DFT results

r²SCAN predicts that InSbTe2 [Imma] has a cell volume of 1001 Å³, a number of formula units Z of 8 and a volume per atom of 31.27 Å³.
r²SCAN gives rhombohedral Lu1 Mg1 O6 Sc1 Ti1 [R-3] a cell volume (hexagonal axes, 60 atoms) of 678.0 Å³ and a volume per atom of 11.30 Å³.